DFT results

Crystal	Symmetry	Case	Method	Result
CsHoCoSe3	Cmcm	600 K	r2SCAN+rVV10	third- to second-order force ratio F3/F2 in percent at classical thermal displacements 30; four-phonon percentage of the total scattering rate of heat-carrying phonons 22; percent of lattice heat conduction due to interband phonon tunneling 12
Zr(PO4)F	C2/c	at 600 K	r²SCAN	third- to second-order force ratio F3/F2 in percent at classical thermal displacements 19; four-phonon percentage of the total scattering rate of heat-carrying phonons 31; percent of lattice heat conduction due to interband phonon tunneling 22
Zr2SeS3	Pmn21	300 K	r2SCAN+rVV10	third- to second-order force ratio F3/F2 in percent at classical thermal displacements 17; four-phonon percentage of the total scattering rate of heat-carrying phonons 8; percent of lattice heat conduction due to interband phonon tunneling 3
ZnCoSi2O6	C2/c	600 K	r2SCAN+U	third- to second-order force ratio F3/F2 in percent at classical thermal displacements 19; four-phonon percentage of the total scattering rate of heat-carrying phonons 14; percent of lattice heat conduction due to interband phonon tunneling 24
SrGe(BO3)2	R-3	600 K	r²SCAN	third- to second-order force ratio F3/F2 in percent at classical thermal displacements 18; four-phonon percentage of the total scattering rate of heat-carrying phonons 11; percent of lattice heat conduction due to interband phonon tunneling 9
La13Gd3O24	C2	300 K	r²SCAN	third- to second-order force ratio F3/F2 in percent at classical thermal displacements 15; four-phonon percentage of the total scattering rate of heat-carrying phonons 3; percent of lattice heat conduction due to interband phonon tunneling 10
RuSeS	P213	600 K	r²SCAN	third- to second-order force ratio F3/F2 in percent at classical thermal displacements 14; four-phonon percentage of the total scattering rate of heat-carrying phonons 3; percent of lattice heat conduction due to interband phonon tunneling 2
Rb4Mg3H10	Cmce	at 300 K	r²SCAN	third- to second-order force ratio F3/F2 in percent at classical thermal displacements 21; four-phonon percentage of the total scattering rate of heat-carrying phonons 15; percent of lattice heat conduction due to interband phonon tunneling 14
clinopyroxene zinc metasilicate	C2/c	600 K	r²SCAN	third- to second-order force ratio F3/F2 in percent at classical thermal displacements 19; four-phonon percentage of the total scattering rate of heat-carrying phonons 28; percent of lattice heat conduction due to interband phonon tunneling 40
CrMoSe4	P-6m2	300 K	r2SCAN+rVV10	third- to second-order force ratio F3/F2 in percent at classical thermal displacements 14; four-phonon percentage of the total scattering rate of heat-carrying phonons 4; percent of lattice heat conduction due to interband phonon tunneling 0.00
Cr(BF4)2	C2/c	300 K	r2SCAN+U	third- to second-order force ratio F3/F2 in percent at classical thermal displacements 14
NaYGeO4	Pnma	300 K	r²SCAN	third- to second-order force ratio F3/F2 in percent at classical thermal displacements 16; four-phonon percentage of the total scattering rate of heat-carrying phonons 5; percent of lattice heat conduction due to interband phonon tunneling 7